DFT (r2SCAN) gives Mg4IrCu [I422] a relative increase in electrical resistivity with temperature at room temperature of 0.36 % per K, a volume resistivity at 77 K of 3.2 μΩ·cm, an electrical resistivity ρ at room temperature of a 8 nm wire oriented along the most favourable of the three axes of 54 μΩ·cm, an electronic mean free path λ at room temperature weighted by contribution to the current of 21 nm, a Drude relaxation time at room temperature of 37 fs and an electronic thermal conductivity from the Wiedemann–Franz law at room temperature of 38 W/m-K. DFT (r2SCAN) gives In [I4/mmm] a relative increase in electrical resistivity with temperature at room temperature of 0.34 % per K, a volume resistivity at 77 K of 2.4 μΩ·cm, an electrical resistivity ρ at room temperature of a 8 nm wire oriented along the most favourable of the three axes of 18 μΩ·cm, an electronic mean free path λ at room temperature weighted by contribution to the current of 7.7 nm, a Drude relaxation time at room temperature of 4.3 fs and an electronic thermal conductivity from the Wiedemann–Franz law at room temperature of 72 W/m-K. PBEsol with spin–orbit coupling predicts that WRu<sub>3</sub> [P-6m2, No. 187] has a relative increase in electrical resistivity with temperature at room temperature of 0.37 % per K, a volume resistivity at 77 K of 2.3 μΩ·cm, an electrical resistivity ρ at room temperature of a 8 nm wire oriented along the most favourable of the three axes of 22 μΩ·cm, an electronic mean free path λ at room temperature weighted by contribution to the current of 4.2 nm, a Drude relaxation time at room temperature of 6.1 fs and an electronic thermal conductivity from the Wiedemann–Franz law at room temperature of 42 W/m-K. PBEsol with spin–orbit coupling gives PtSi [Cmcm, No. 63] a relative increase in electrical resistivity with temperature at room temperature of 0.37 % per K, a volume resistivity at 77 K of 4.6 μΩ·cm, an electrical resistivity ρ at room temperature of a 8 nm wire oriented along the most favourable of the three axes of 37 μΩ·cm, an electronic mean free path λ at room temperature weighted by contribution to the current of 16 nm, a Drude relaxation time at room temperature of 21 fs and an electronic thermal conductivity from the Wiedemann–Franz law at room temperature of 29 W/m-K. DFT (r2SCAN) gives β-Ta [P-42<sub>1</sub>m, No. 113] a relative increase in electrical resistivity with temperature at room temperature of 0.35 % per K, a volume resistivity at 77 K of 38 μΩ·cm, an electrical resistivity ρ at room temperature of a 8 nm wire oriented along the most favourable of the three axes of 190 μΩ·cm, an electronic mean free path λ at room temperature weighted by contribution to the current of 1.9 nm, a Drude relaxation time at room temperature of 7.1 fs and an electronic thermal conductivity from the Wiedemann–Franz law at room temperature of 3.7 W/m-K. DFT (r2SCAN) predicts that Sc<sub>4</sub>PdPt<sub>2</sub>Zn [R-3m, No. 166] has a relative increase in electrical resistivity with temperature at room temperature of 0.35 % per K, a volume resistivity at 77 K of 5.8 μΩ·cm, an electrical resistivity ρ at room temperature of a 8 nm wire oriented along the most favourable of the three axes of 40 μΩ·cm, an electronic mean free path λ at room temperature weighted by contribution to the current of 4.6 nm, a Drude relaxation time at room temperature of 7.8 fs and an electronic thermal conductivity from the Wiedemann–Franz law at room temperature of 27 W/m-K. DFT (r2SCAN) predicts that La<sub>6</sub>Mg<sub>23</sub>As [Fm-3m, No. 225] has a relative increase in electrical resistivity with temperature at room temperature of 0.36 % per K, a volume resistivity at 77 K of 19 μΩ·cm, an electronic mean free path λ at room temperature weighted by contribution to the current of 4.0 nm, a Drude relaxation time at room temperature of 9.7 fs, an electronic thermal conductivity from the Wiedemann–Franz law at room temperature of 6.6 W/m-K and a ħω_p of 2.1 eV. DFT (r2SCAN) predicts that Cu5Zn8 [I-43m] has a relative increase in electrical resistivity with temperature at room temperature of 0.35 % per K, a volume resistivity at 77 K of 1.2 μΩ·cm, an electrical resistivity ρ at room temperature of a 8 nm wire oriented along the most favourable of the three axes of 32 μΩ·cm, an electronic mean free path λ at room temperature weighted by contribution to the current of 25 nm, a Drude relaxation time at room temperature of 20 fs and an electronic thermal conductivity from the Wiedemann–Franz law at room temperature of 110 W/m-K. DFT (r2SCAN) gives HoAu<sub>3</sub>Al<sub>7</sub> [R-3c, No. 167] a relative increase in electrical resistivity with temperature at room temperature of 0.38 % per K, a volume resistivity at 77 K of 2.5 μΩ·cm, an electrical resistivity ρ at room temperature of a 8 nm wire oriented along the most favourable of the three axes of 35 μΩ·cm, an electronic mean free path λ at room temperature weighted by contribution to the current of 16 nm, a Drude relaxation time at room temperature of 21 fs and an electronic thermal conductivity from the Wiedemann–Franz law at room temperature of 41 W/m-K. PBEsol with spin–orbit coupling predicts that ThNi<sub>2</sub>B<sub>2</sub>C [I4/mmm, No. 139] has a relative increase in electrical resistivity with temperature at room temperature of 0.41 % per K, a volume resistivity at 77 K of 2.9 μΩ·cm, an electrical resistivity ρ at room temperature of a 8 nm wire oriented along the most favourable of the three axes of 28 μΩ·cm, an electronic mean free path λ at room temperature weighted by contribution to the current of 4.4 nm, a Drude relaxation time at room temperature of 8.2 fs and an electronic thermal conductivity from the Wiedemann–Franz law at room temperature of 32 W/m-K. DFT (r2SCAN) predicts that Ga<sub>2</sub>Ti<sub>7</sub>O<sub>6</sub> [C2/m, No. 12] has a relative increase in electrical resistivity with temperature at room temperature of 0.41 % per K, a volume resistivity at 77 K of 11 μΩ·cm, an electrical resistivity ρ at room temperature of a 8 nm wire oriented along the most favourable of the three axes of 78 μΩ·cm, an electronic mean free path λ at room temperature weighted by contribution to the current of 3.2 nm, a Drude relaxation time at room temperature of 12 fs and an electronic thermal conductivity from the Wiedemann–Franz law at room temperature of 6.8 W/m-K. DFT (r2SCAN) gives ZrAs<sub>2</sub> [Pnma, No. 62] a relative increase in electrical resistivity with temperature at room temperature of 0.37 % per K, a volume resistivity at 77 K of 7.3 μΩ·cm, an electrical resistivity ρ at room temperature of a 8 nm wire oriented along the most favourable of the three axes of 82 μΩ·cm, an electronic mean free path λ at room temperature weighted by contribution to the current of 16 nm, a Drude relaxation time at room temperature of 28 fs and an electronic thermal conductivity from the Wiedemann–Franz law at room temperature of 14 W/m-K. PBEsol with spin–orbit coupling gives HfZnGaAl [Pmmm, No. 47] a relative increase in electrical resistivity with temperature at room temperature of 0.37 % per K, a volume resistivity at 77 K of 1.1 μΩ·cm, an electrical resistivity ρ at room temperature of a 8 nm wire oriented along the most favourable of the three axes of 26 μΩ·cm, an electronic mean free path λ at room temperature weighted by contribution to the current of 20 nm, a Drude relaxation time at room temperature of 19 fs and an electronic thermal conductivity from the Wiedemann–Franz law at room temperature of 99 W/m-K. DFT (PBEsol) gives Nb<sub>7</sub>As<sub>4</sub> [C2/m, No. 12] a relative increase in electrical resistivity with temperature at room temperature of 0.36 % per K, a volume resistivity at 77 K of 16 μΩ·cm, an electrical resistivity ρ at room temperature of a 8 nm wire oriented along the most favourable of the three axes of 120 μΩ·cm, an electronic mean free path λ at room temperature weighted by contribution to the current of 2.2 nm, a Drude relaxation time at room temperature of 7.2 fs and an electronic thermal conductivity from the Wiedemann–Franz law at room temperature of 6.8 W/m-K. PBEsol with spin–orbit coupling predicts that LaCuSb<sub>2</sub> [P4/nmm, No. 129] has a relative increase in electrical resistivity with temperature at room temperature of 0.35 % per K, a volume resistivity at 77 K of 5.5 μΩ·cm, an electrical resistivity ρ at room temperature of a 8 nm wire oriented along the most favourable of the three axes of 42 μΩ·cm, an electronic mean free path λ at room temperature weighted by contribution to the current of 7.7 nm, a Drude relaxation time at room temperature of 8.8 fs and an electronic thermal conductivity from the Wiedemann–Franz law at room temperature of 27 W/m-K. DFT (r2SCAN) predicts that DyPd2Ge2 [I4/mmm] has a relative increase in electrical resistivity with temperature at room temperature of 0.35 % per K, a volume resistivity at 77 K of 4.2 μΩ·cm, an electrical resistivity ρ at room temperature of a 8 nm wire oriented along the most favourable of the three axes of 19 μΩ·cm, an electronic mean free path λ at room temperature weighted by contribution to the current of 6.1 nm, a Drude relaxation time at room temperature of 7.6 fs and an electronic thermal conductivity from the Wiedemann–Franz law at room temperature of 35 W/m-K.